{"compound": "YAg2SnS4", "space_group": "I-4m2", "method": "r2SCAN", "ε_2^inter(0.5 eV)": 0.43, "ε_2^inter(0.75 eV)": 2.9, "ε_2^inter(1 eV)": 3.7, "ε_2^inter(1.25 eV)": 1.7, "ε_2^inter(1.5 eV)": 1.8, "ε_2^inter(2 eV)": 2.4}
{"compound": "Ac1 Li1 Mg1 Pt2", "space_group": "I4̄m2", "method": "r2SCAN", "ε_2^inter(0.5 eV)": 75, "ε_2^inter(0.75 eV)": 49, "ε_2^inter(1 eV)": 37, "ε_2^inter(1.25 eV)": 19, "ε_2^inter(1.5 eV)": 12, "ε_2^inter(2 eV)": 12}
{"compound": "Ca2IrZn3", "space_group": "P63/mmc", "method": "r2SCAN", "ε_2^inter(3 eV)": 9.9, "ε_2^inter(5 eV)": 4.4}
{"compound": "Ba2 Ga1 Pt2 Sn3", "space_group": "Cm", "method": "r2SCAN", "ε_2^inter(0.5 eV)": 53, "ε_2^inter(0.75 eV)": 36, "ε_2^inter(1 eV)": 21, "ε_2^inter(1.25 eV)": 16, "ε_2^inter(1.5 eV)": 14, "ε_2^inter(2 eV)": 13}
{"compound": "Cu1 Pt2 Y1", "space_group": "P4/mmm", "method": "r2SCAN", "ε_2^inter(0.5 eV)": 5.2, "ε_2^inter(0.75 eV)": 12, "ε_2^inter(1 eV)": 22, "ε_2^inter(1.25 eV)": 29, "ε_2^inter(1.5 eV)": 49, "ε_2^inter(2 eV)": 29}
{"compound": "Ge2 La1 Mg3", "space_group": "C2/m", "method": "r2SCAN", "ε_2^inter(0.5 eV)": 66, "ε_2^inter(0.75 eV)": 42, "ε_2^inter(1 eV)": 26, "ε_2^inter(1.25 eV)": 18, "ε_2^inter(1.5 eV)": 19, "ε_2^inter(2 eV)": 20}
{"compound": "Ni1 Pd2 Y3", "space_group": "P2₁/m", "method": "r2SCAN", "ε_2^inter(0.5 eV)": 63, "ε_2^inter(0.75 eV)": 42, "ε_2^inter(1 eV)": 30, "ε_2^inter(1.25 eV)": 25, "ε_2^inter(1.5 eV)": 22, "ε_2^inter(2 eV)": 16}
{"compound": "Nb1 Ru1 Te1", "space_group": "R3̄m", "method": "r²SCAN+rVV10", "ε_2^inter(3 eV)": 18, "ε_2^inter(5 eV)": 17}
{"compound": "Ni3 Pt1 Si2", "space_group": "P4mm", "method": "r2SCAN", "ε_2^inter(0.5 eV)": 36, "ε_2^inter(0.75 eV)": 30, "ε_2^inter(1 eV)": 32, "ε_2^inter(1.25 eV)": 39, "ε_2^inter(1.5 eV)": 25, "ε_2^inter(2 eV)": 21}
{"compound": "Fe2 Ta1 Zn1", "space_group": "Fm3̄m", "method": "r2SCAN", "ε_2^inter(3 eV)": 21, "ε_2^inter(5 eV)": 8.0}
{"compound": "As1 Co1 Cu1", "space_group": "P4/nmm", "method": "r2SCAN", "ε_2^inter(0.5 eV)": 28, "ε_2^inter(0.75 eV)": 27, "ε_2^inter(1 eV)": 26, "ε_2^inter(1.25 eV)": 25, "ε_2^inter(1.5 eV)": 22, "ε_2^inter(2 eV)": 14}
{"compound": "Ba2 Mg1 Sn3 Zn4", "space_group": "P4̄m2", "method": "r2SCAN", "ε_2^inter(0.5 eV)": 32, "ε_2^inter(0.75 eV)": 23, "ε_2^inter(1 eV)": 18, "ε_2^inter(1.25 eV)": 19, "ε_2^inter(1.5 eV)": 22, "ε_2^inter(2 eV)": 24}
{"compound": "In1 Pt2 Sn1", "space_group": "Pmmn", "method": "r2SCAN", "ε_2^inter(3 eV)": 9.9, "ε_2^inter(5 eV)": 8.5}
{"compound": "Mn3Co4Sb", "space_group": "I4/mmm", "method": "r2SCAN", "ε_2^inter(3 eV)": 24, "ε_2^inter(5 eV)": 7.3}
{"compound": "Ir4 La3 Mg7", "space_group": "C2/m", "method": "r2SCAN", "ε_2^inter(0.5 eV)": 84, "ε_2^inter(0.75 eV)": 55, "ε_2^inter(1 eV)": 40, "ε_2^inter(1.25 eV)": 29, "ε_2^inter(1.5 eV)": 25, "ε_2^inter(2 eV)": 20}
{"compound": "Pt5 Ta1", "space_group": "Cmmm", "method": "r2SCAN", "ε_2^inter(3 eV)": 24, "ε_2^inter(5 eV)": 8.0}